DFT results

ordered Sc₀.₂₅Al₀.₇₅N in Pm
functional: PET-MAD-S 1.6 (machine-learned potential)
unit cell volume (8 atoms): 90.77 Å³
volume per atom: 11.35 Å³

Th(SO4)2 in I-4m2
functional: r2SCAN+rVV10
unit cell volume (22 atoms): 293.9 Å³
volume per atom: 13.36 Å³

HfFeIrIn in F4̄3m
functional: PET-MAD-S 1.6 (machine-learned potential)
unit cell volume (16 atoms): 254.3 Å³

BGaAl₃As₅ in Imm2
functional: PBEsol
unit cell volume (Z = 2): 416.8 Å³
volume per atom: 20.84 Å³

LiCaAlSb₂ in P3m1
functional: HSE06
unit cell volume: 131.1 Å³
number of formula units Z: 1

Ni3Cr2O6 in C2/m
functional: r2SCAN+U
unit cell volume: 214.3 Å³
number of formula units Z: 2

VRuIrGa in F4̄3m
functional: PBEsol
unit cell volume: 214.4 Å³
number of atoms in the cell: 16

Nb₂Ni in Fmmm
functional: r2SCAN
unit cell volume (12 atoms): 184.6 Å³
volume per atom: 15.38 Å³

MgGe2SiO5 in P3m1
functional: rVV10
unit cell volume (9 atoms): 121.2 Å³

YRu₂O₆ in P3̄1m
functional: r2SCAN
unit cell volume (9 atoms): 111.2 Å³

SnSi5C4Ge2 in P3m1
functional: SevenNet-0 (machine-learned potential)
unit cell volume: 172.1 Å³
number of formula units Z: 1

InAuSb₂ in P3m1
functional: PBE
unit cell volume: 131.2 Å³
number of formula units Z: 1
volume per atom: 32.81 Å³

Fe₂O₃ in R3̄c
functional: PET-OMat-S (machine-learned potential)
unit cell volume (hexagonal axes): 318.8 Å³
number of formula units Z: 6

CdZn₂S₃ in R3
functional: PBE
unit cell volume (hexagonal axes, Z = 6): 794.0 Å³

Li₂CuMn₃O₈ in R3̄m
functional: SevenNet-l3i5 (machine-learned potential)
unit cell volume (hexagonal axes): 435.5 Å³
number of atoms in the cell: 42
volume per atom: 10.37 Å³

L10 CoPt
functional: MACE-MPA-0 (machine-learned potential)
unit cell volume: 27.05 Å³
number of atoms in the cell: 2
volume per atom: 13.53 Å³

BaAl₂SiSe₆ in P1
functional: LDA
unit cell volume (10 atoms): 249.1 Å³

GaAl₂AsSb₂ in I4̄m2
functional: PBEsol
unit cell volume: 320.9 Å³
number of atoms in the cell: 12

TlO in I4/mmm
functional: r2SCAN
unit cell volume: 162.2 Å³
number of formula units Z: 4

Cu₂FeH₆ in Fm3̄m
functional: PBEsol
unit cell volume: 215.0 Å³
number of atoms in the cell: 36

Gd₂AgGa₂Al₅ in P4mm
functional: PBE+U
unit cell volume (10 atoms): 203.0 Å³

Cs2RuI6 in Fm-3m
functional: MACE-MPA-0 (machine-learned potential)
unit cell volume: 1601 Å³
number of formula units Z: 4
volume per atom: 44.47 Å³

Cs₂DyNp₃O₁₂ in R3̄m
functional: r2SCAN
unit cell volume (hexagonal axes): 1018 Å³
number of formula units Z: 3
volume per atom: 18.86 Å³

CsYFeS3 in P21/m
functional: r2SCAN+rVV10
unit cell volume (Z = 2): 331.7 Å³
volume per atom: 27.64 Å³

CdGeI₄ in Pm
functional: PBE+D3(BJ)
unit cell volume (Z = 3): 636.4 Å³
volume per atom: 35.35 Å³

IrSnTe4 in C2/m
functional: r2SCAN
unit cell volume: 343.2 Å³
number of atoms in the cell: 12

CsNa₂TaSe₃S in Cm
functional: MACE-MPA-0 (machine-learned potential)
unit cell volume: 538.3 Å³
number of formula units Z: 2

EuPd₂Si₂ in I4/mmm
functional: rVV10
unit cell volume (10 atoms): 182.9 Å³

K2NaYBi2 in Ibam
functional: r2SCAN+rVV10
unit cell volume: 918.5 Å³
number of atoms in the cell: 24
volume per atom: 38.27 Å³

Sc₃CuGa₃Ge₂ in P6̄2m
functional: PBEsol
unit cell volume (9 atoms): 150.8 Å³
volume per atom: 16.75 Å³

Ca4SbSe2Cl in I4/mmm
functional: BLYP
unit cell volume (Z = 2): 468.3 Å³

Ba2CrNbO6 in P63/mmc
functional: r2SCAN
unit cell volume: 537.6 Å³
number of formula units Z: 4